Simulation summary

- wurtzite-stannite copper cadmium germanium sulfide (Pmn2_1), S 2p, reference: 2H-TaS2, in space group 194: r²SCAN core-level binding energy referenced to the VBM 162.24 eV, core-level shift (CLS) 1.43 eV, initial-state shift 0.96 eV, core-hole screening contribution to the binding energy shift 0.46 eV
- AlCu2BS4 (I-4), Al 2p, reference: aluminium, in space group 225: r²SCAN core-level binding energy referenced to the VBM 73.93 eV, core-level shift (CLS) 1.23 eV, initial-state shift 0.24 eV, core-hole screening contribution to the binding energy shift 0.98 eV
- WAlO4 (C2/m), W 4f, reference: tungsten, in space group 229: r²SCAN core-level binding energy referenced to the VBM 33.37 eV, core-level shift (CLS) 1.97 eV, initial-state shift 0.89 eV, core-hole screening contribution to the binding energy shift 1.08 eV
- ordered In1.75Ga0.25O3 (C2/c), Ga 2p3/2: HSE core-level binding energy referenced to the VBM 1111.80 eV
- ordered In0.125Ga0.875As (F-43m), Ga 2p, reference: gallium, in space group 64: r²SCAN core-level binding energy referenced to the VBM 1116.70 eV, core-level shift (CLS) 0.30 eV, initial-state shift -0.28 eV, core-hole screening contribution to the binding energy shift 0.58 eV
- ordered GeSe0.25S0.75 (P-1), Se 3d, reference: 2H-NbSe2, in space group 194: r²SCAN core-level binding energy referenced to the VBM 53.75 eV, core-level shift (CLS) 0.65 eV, initial-state shift 0.38 eV, core-hole screening contribution to the binding energy shift 0.27 eV
- TaLi7O6 (R3), Ta 4f, reference: tantalum, in space group 229: r²SCAN core-level binding energy referenced to the VBM 23.52 eV, core-level shift (CLS) 1.92 eV, initial-state shift -0.32 eV, core-hole screening contribution to the binding energy shift 2.24 eV
- In2CuAsTe2 (I-4m2), In 3d, reference: indium, in space group 139: r²SCAN core-level binding energy referenced to the VBM 444.59 eV, core-level shift (CLS) 0.69 eV, initial-state shift 0.21 eV, core-hole screening contribution to the binding energy shift 0.48 eV
- Y3SbO7 (Cmcm), Sb 3d core level, reference: antimony, in space group 166: r²SCAN core-level binding energy referenced to the VBM 528.45 eV, core-level shift (CLS) 0.25 eV, initial-state shift -1.53 eV, core-hole screening contribution to the binding energy shift 1.78 eV
- C8H8CuN6O4 (P2_1/c), N 1s, reference: TiN, in space group 225: r²SCAN core-level binding energy referenced to the VBM 398.95 eV, core-level shift (CLS) 1.78 eV, initial-state shift 0.18 eV, core-hole screening contribution to the binding energy shift 1.61 eV
- CuYBaSe3 (Cmcm), Se 3d5/2: HSE core-level binding energy referenced to the VBM 52.59 eV
- CuPt-ordered Ga0.5Al0.5As, Al 2p, reference: aluminium, in space group 225: r²SCAN core-level binding energy referenced to the VBM 72.81 eV, core-level shift (CLS) 0.11 eV, initial-state shift -0.50 eV, core-hole screening contribution to the binding energy shift 0.61 eV